We ran PBE on CsCl-type MgPd [Pm-3m, cubic] and found that its cell volume is 32.38 Å³, its number of atoms in the cell is 2 and its volume per atom is 16.19 Å³.

When RhBi2 [Fm-3m] is calculated with r²SCAN+D3, the unit-cell volume is 293.4 Å³ and the number of atoms in the cell is 12.

When tetragonal Ta2Pd [P4/nmm, tetragonal] is calculated with optB88-vdW, the cell volume V (6 atoms) is 102.8 Å³.

When LaCd3Bi3 [Cm] is calculated with r²SCAN, the unit cell volume is 461.0 Å³ and the number of formula units Z is 2.

When Hf3Ir2Cu [P4/mmm] is calculated with PBEsol, the conventional cell volume (6 atoms) is 101.1 Å³.

When K2WO4 [Pnma] is calculated with r²SCAN+rVV10, the volume of the unit cell (28 atoms) is 512.4 Å³.

We ran HSE06 on tetragonal AgCuAl2S4 [I-4, tetragonal] and found that its volume of the conventional unit cell (16 atoms) is 320.0 Å³.

We ran r²SCAN on tetragonal LiAu3 [I4/mmm, tetragonal] and found that its unit cell volume is 131.5 Å³, its number of formula units Z is 2 and its volume per atom is 16.43 Å³.

When orthorhombic CuSbF4 [Cmmm, orthorhombic] is calculated with PBE, the volume of the unit cell is 188.4 Å³ and the number of atoms in the cell is 12.

When W5Pb [Cmmm] is calculated with MACE-MPA-0 (machine-learned potential), the cell volume (12 atoms) is 206.6 Å³ and the volume per atom is 17.22 Å³.

When monoclinic RbTlSb2S4 [C2, monoclinic] is calculated with SG4, the cell volume V is 475.8 Å³ and the number of formula units Z is 2.

We ran LDA on W2MoGe6 [C222] and found that its cell volume is 262.6 Å³, its number of formula units Z is 2 and its volume per atom is 14.59 Å³.

When InGa3N4 [Cm] is calculated with r²SCAN, the volume of the conventional unit cell is 397.1 Å³ and the number of formula units Z is 4.

When trigonal PbSrSb4O12 [P-31m, trigonal] is calculated with PBEsol, the unit cell volume is 261.4 Å³ and the number of atoms in the cell is 18.

When C14 ScOs2 is calculated with vdW-DF2, the unit cell volume (12 atoms) is 214.1 Å³ and the volume per atom is 17.84 Å³.

When InB3P4 [P-43m] is calculated with RPBE+D3, the conventional cell volume (8 atoms) is 118.9 Å³.

When rhombohedral Bi2ZnTe2S2 [R-3m, rhombohedral] is calculated with r²SCAN+rVV10, the unit cell volume (hexagonal axes) is 1194 Å³ and the number of formula units Z is 6.

We ran PBEsol on cubic K2CuPCl6 [Fm-3m, cubic] and found that its unit cell volume is 910.6 Å³ and its number of formula units Z is 4.

We ran PBEsol on wurtzite InN [P63mc] and found that its unit cell volume (4 atoms) is 61.84 Å³.

We ran HSE06 on tetragonal GaAl2Sb3 [I-4m2, tetragonal] and found that its unit cell volume is 350.7 Å³ and its number of formula units Z is 2.

We ran MS2 on orthorhombic Ti3Al5 [Cmmm, orthorhombic] and found that its unit-cell volume is 253.2 Å³, its number of atoms in the cell is 16 and its volume per atom is 15.82 Å³.

We ran PBE on tetragonal EuFe2P2 [I4/mmm, tetragonal] and found that its cell volume (Z = 2) is 153.0 Å³ and its volume per atom is 15.30 Å³.

We ran r²SCAN on orthorhombic Sb2S3 [Fdd2, orthorhombic] and found that its unit-cell volume is 1204 Å³ and its number of formula units Z is 8.

When BeFe2Si [P4/mmm] is calculated with PET-OMat-S (machine-learned potential), the cell volume is 39.06 Å³ and the number of atoms in the cell is 4.